Calculated properties

crystal  symmetry  system  theory  remark  result
ordered Hf0.5Zr0.5O2  Pc  Sr_Hf–W_Hf complex, an ordered alloy  r2SCAN meta-GGA  some electrons of Sr_Hf–W_Hf(-5) may be the host's own; Sr_Hf–W_Hf(-5) may not be converged; some electrons of W_Hf(-3) may be the host's own  binding energy E_b (> 0 is attractive) for (Sr_Hf–W_Hf)′′′′′ formed from Sr_Hf′′ + W_Hf′′′ -0.41 eV
monoclinic Ga2O3  -  C_O–Li_i complex  HSE06 hybrid DFT  the host may rearrange around C_O–Li_i(+4)  binding energy E_b (> 0 is attractive) for (C_O–Li_i)^•••• formed from C_O^••• + Li_i^• -0.90 eV
ZnTe  -  Cl_Te–Va_Te complex  r2SCAN meta-GGA  v_Te can rearrange into a lower defect  binding energy E_b (> 0 is attractive) for (Cl_Te–Va_Te)^••• formed from Cl_Te^• + Va_Te^•• -0.49 eV
baddeleyite (ZrO2)  -  Si_Zr–O_i complex  PBE0  -  binding energy E_b (> 0 is attractive) for (Si_Zr–O_i)^• formed from Si_Zr^× + O_i^• 1.00 eV; binding energy E_b (> 0 is attractive) for (Si_Zr–O_i)^× formed from Si_Zr^× + O_i^× 0.64 eV; binding energy E_b (> 0 is attractive) for (Si_Zr–O_i)′′ formed from Si_Zr^× + O_i′′ 0.82 eV
AlAs  -  Si_Al–H_i complex  HSE06 hybrid DFT  -  binding energy E_b (> 0 is attractive) for (Si_Al–H_i)^•• formed from Si_Al^• + H_i^• -0.35 eV; binding energy E_b (> 0 is attractive) for (Si_Al–H_i)^× formed from Si_Al^• + H_i′ 0.68 eV
MgO  -  Li_Mg–Sc_Mg complex  HSE06 hybrid DFT  -  binding energy E_b (> 0 is attractive) for Fermi energy at the valence band edge 0.14 eV; binding energy E_b (> 0 is attractive) for Fermi energy at mid-gap 0.53 eV; binding energy E_b (> 0 is attractive) for Fermi energy at the conduction band edge 0.26 eV; binding energy E_b (> 0 is attractive) for neutral defects 6.42 eV
GaN  -  C_Ga–Va_Ga complex  HSE06 hybrid DFT  -  binding energy E_b (> 0 is attractive) for (C_Ga–Va_Ga)^•• formed from C_Ga^• + Va_Ga^• 1.11 eV; binding energy E_b (> 0 is attractive) for (C_Ga–Va_Ga)^• formed from C_Ga^• + Va_Ga^× 1.33 eV; binding energy E_b (> 0 is attractive) for (C_Ga–Va_Ga)^× formed from C_Ga^• + Va_Ga′ 1.91 eV; binding energy E_b (> 0 is attractive) for (C_Ga–Va_Ga)′ formed from C_Ga^• + Va_Ga′′ 2.18 eV; binding energy E_b (> 0 is attractive) for (C_Ga–Va_Ga)′′ formed from C_Ga^• + Va_Ga′′′ 2.43 eV
2H-MoS2  -  F_S–Re_Mo complex  r2SCAN meta-GGA  the donor level of Re_Mo is probably too deep  binding energy E_b (> 0 is attractive) for (F_S–Re_Mo)^• formed from F_S^× + Re_Mo^• 0.09 eV; binding energy E_b (> 0 is attractive) for (F_S–Re_Mo)^× formed from F_S^× + Re_Mo^× 0.74 eV; binding energy E_b (> 0 is attractive) for (F_S–Re_Mo)′ formed from F_S′ + Re_Mo^× 0.66 eV
alpha-Al2O3  -  Mg_Al–Cu_i complex  HSE06 hybrid DFT  the host may rearrange around Mg_Al–Cu_i(-2); Mg_Al–Cu_i can rearrange into a lower defect; the host may rearrange around Cu_i(-1)  binding energy E_b (> 0 is attractive) for Fermi energy at the conduction band edge -0.09 eV
ZnO  -  Li_Zn–N_O complex  r2SCAN meta-GGA  the host may rearrange around Li_Zn–N_O(+2); Li_Zn probably holds its hole too weakly here; the host may rearrange around N_O(+3)  binding energy E_b (> 0 is attractive) for (Li_Zn–N_O)^•• formed from Li_Zn′ + N_O^••• 2.19 eV
bixbyite In2O3  -  Al_In–Mo_In complex  HSE06 hybrid DFT  -  binding energy E_b (> 0 is attractive) for Fermi level at the host's own trapped hole's level -0.13 eV; binding energy E_b (> 0 is attractive) for Fermi energy at mid-gap 0.17 eV; binding energy E_b (> 0 is attractive) for Fermi energy at the conduction band edge -0.01 eV; binding energy E_b (> 0 is attractive) for neutral defects -0.01 eV
AlN  -  C_N–Sc_Al complex  HSE06 hybrid DFT  -  binding energy E_b (> 0 is attractive) for Fermi energy at mid-gap -0.06 eV; binding energy E_b (> 0 is attractive) for Fermi energy at the conduction band edge -0.06 eV; binding energy E_b (> 0 is attractive) for neutral defects 0.43 eV
cuprite (Cu2O)  -  Mg_Cu–H_i complex  HSE06 hybrid DFT  the host may rearrange around Mg_Cu–H_i(0)  binding energy E_b (> 0 is attractive) for Fermi energy at mid-gap 1.48 eV; binding energy E_b (> 0 is attractive) for neutral defects 2.03 eV
o-HfO2  Pca21  Si_Hf–Y_Hf complex  HSE06 hybrid DFT  -  binding energy E_b (> 0 is attractive) for (Si_Hf–Y_Hf)^× formed from Si_Hf^• + Y_Hf′ 0.42 eV; binding energy E_b (> 0 is attractive) for (Si_Hf–Y_Hf)′ formed from Si_Hf^× + Y_Hf′ 0.35 eV; binding energy E_b (> 0 is attractive) for (Si_Hf–Y_Hf)′′′ formed from Si_Hf′′ + Y_Hf′ -0.08 eV
diamond cubic Si  Fd-3m  Bi on Si's site next to Zn on Si's site  r2SCAN meta-GGA  -  binding energy E_b (> 0 is attractive) for (Bi_Si–Zn_Si)^× formed from Bi_Si^• + Zn_Si′ 0.99 eV; binding energy E_b (> 0 is attractive) for (Bi_Si–Zn_Si)′ formed from Bi_Si^• + Zn_Si′′ 1.28 eV
A-type La2O3  -  Ge_La–Y_La complex  HSE06 hybrid DFT  the host may rearrange around Ge_La–Y_La(-3)  binding energy E_b (> 0 is attractive) for (Ge_La–Y_La)′′′ formed from Ge_La′′′ + Y_La^× 0.15 eV
InP  -  N_P–O_P complex  HSE06 hybrid DFT  -  binding energy E_b (> 0 is attractive) for Fermi energy at the valence band edge 0.13 eV; binding energy E_b (> 0 is attractive) for Fermi energy at mid-gap 0.13 eV; binding energy E_b (> 0 is attractive) for Fermi energy at the conduction band edge 0.24 eV; binding energy E_b (> 0 is attractive) for neutral defects 0.12 eV
C  Fd-3m  Si_C–Va_C complex  r2SCAN meta-GGA  -  binding energy E_b (> 0 is attractive) for (Si_C–Va_C)^• formed from Si_C^× + Va_C^• 4.49 eV; binding energy E_b (> 0 is attractive) for (Si_C–Va_C)^× formed from Si_C^× + Va_C^× 4.91 eV; binding energy E_b (> 0 is attractive) for (Si_C–Va_C)′ formed from Si_C^× + Va_C′ 5.64 eV; binding energy E_b (> 0 is attractive) for (Si_C–Va_C)′′ formed from Si_C^× + Va_C′′ 7.95 eV
cubic Y2O3  Ia-3  F_O–F_O complex  r2SCAN meta-GGA  -  binding energy E_b (> 0 is attractive) for (F_O–F_O)^•• formed from F_O^• + F_O^• -0.28 eV; binding energy E_b (> 0 is attractive) for (F_O–F_O)^× formed from F_O^× + F_O^× 0.49 eV; binding energy E_b (> 0 is attractive) for (F_O–F_O)′ formed from F_O′ + F_O^× 0.38 eV; binding energy E_b (> 0 is attractive) for (F_O–F_O)′′ formed from F_O′ + F_O′ -0.07 eV
InGaZnO4  P2/m  N_O–Zn_Ga complex, an ordered alloy  HSE06 hybrid DFT  the host may rearrange around N_O–Zn_Ga(+4); N_O–Zn_Ga(+4) may not be converged; N_O(+5) may not be converged  binding energy E_b (> 0 is attractive) for Fermi energy at the valence band edge 1.46 eV
4H-SiC  -  Ge_Si–Va_Si complex  r2SCAN meta-GGA  Ge_Si–v_Si(0) can rearrange into a lower defect; Ge_Si–v_Si can rearrange into a lower defect; v_Si can rearrange into a lower defect  binding energy E_b (> 0 is attractive) for (Ge_Si–Va_Si)^× formed from Ge_Si^× + Va_Si^× -0.03 eV
alpha-quartz SiO2  P3221  Ga on Si's site next to Sn on Si's site  HSE06 hybrid DFT  some electrons of Ga_Si–Sn_Si(-2) may be the host's own  binding energy E_b (> 0 is attractive) for Fermi energy at the conduction band edge -1.02 eV
Si2N2O  Cmc21  O_N–H_i complex  PBE0  O_N–H_i(+2) is lower with its parts further apart  binding energy E_b (> 0 is attractive) for (O_N–H_i)^•• formed from O_N^• + H_i^• -1.05 eV
beta-Si3N4  P63/m  Ti_Si–Va_N complex  PBE0  -  binding energy E_b (> 0 is attractive) for (Ti_Si–Va_N)^••• formed from Ti_Si^× + Va_N^••• 0.52 eV; binding energy E_b (> 0 is attractive) for (Ti_Si–Va_N)^• formed from Ti_Si^× + Va_N^• 1.00 eV; binding energy E_b (> 0 is attractive) for (Ti_Si–Va_N)^× formed from Ti_Si^× + Va_N^× 1.98 eV; binding energy E_b (> 0 is attractive) for (Ti_Si–Va_N)′ formed from Ti_Si^× + Va_N′ 2.16 eV; binding energy E_b (> 0 is attractive) for (Ti_Si–Va_N)′′ formed from Ti_Si′ + Va_N′ 1.82 eV; binding energy E_b (> 0 is attractive) for (Ti_Si–Va_N)′′′ formed from Ti_Si′ + Va_N′′ 1.31 eV